First-principles data

CoPtBr₆ in C2/m, FM ordering; PBEsol+SOC; net magnetic moment μ: 0.37 μB per atom